Computed values

At the PET-OMAD-S (machine-learned potential) level, Mg3Se5TeZn3 [P3m1] shows a conventional cell volume (Z = 1) of 302.3 Å³. According to DFT (r2SCAN), Ba3GeO4 [Pmn21] has a conventional cell volume (16 atoms) of 326.6 Å³. According to r2SCAN+rVV10, ordered ZnTe0.8Se0.2 [P3m1] has a conventional cell volume of 539.6 Å³ and a number of atoms in the cell of 20. At the DFT (r2SCAN) level, Pd2Sc3 [P4/mmm] shows a conventional cell volume (Z = 2) of 193.6 Å³. At the DFT (PBEsol) level, Au3In2Pd2Si3 [P2/m] shows a conventional cell volume of 175.4 Å³, a number of atoms in the cell of 10 and a volume per atom of 17.54 Å³. According to DFT (PBEsol), MoPtRuTa [Ama2] has a conventional cell volume of 245.6 Å³ and a number of formula units Z of 4. According to r2SCAN+rVV10, melilite-type CdGe2OS6Sr2 has a conventional cell volume of 572.6 Å³ and a number of atoms in the cell of 24. According to DFT (PBEsol), CGe2Si5 [Pm] has a conventional cell volume (Z = 1) of 143.5 Å³. At the DFT (PBEsol) level, BaHfO2 [R3m] shows a conventional cell volume (hexagonal axes) of 235.6 Å³ and a number of atoms in the cell of 12. According to DFT (PBE), Ag4Cd2InSn [R-3m] has a conventional cell volume (hexagonal axes) of 496.7 Å³ and a number of formula units Z of 3. At the CHGNet 0.3.0 (machine-learned potential) level, C5NbTa2W2 [R-3m] shows a conventional cell volume (hexagonal axes) of 331.2 Å³, a number of atoms in the cell of 30 and a volume per atom of 11.04 Å³. At the DFT (r2SCAN) level, BaSrNb2O6 [P4/mmm] shows a conventional cell volume (10 atoms) of 134.7 Å³. At the r2SCAN+rVV10 level, Ti5Mo4Ir [P4/mmm] shows a conventional cell volume (Z = 1) of 153.5 Å³. According to HSE12, Pt8Ta [I4/mmm] has a conventional cell volume (Z = 2) of 274.1 Å³. At the DFT (r2SCAN) level, Sr2Fe4CP3 [Amm2] shows a conventional cell volume of 330.0 Å³ and a number of atoms in the cell of 20. At the DFT (r2SCAN) level, Zr3Sn [P63/mmc] shows a conventional cell volume of 178.6 Å³, a number of formula units Z of 2 and a volume per atom of 22.33 Å³.